DFT results

Formula; Space group; Functional; ΔHf [eV atom⁻¹]
Ga₂Ge₂Na; P-3m1; DFT (PBE); -0.05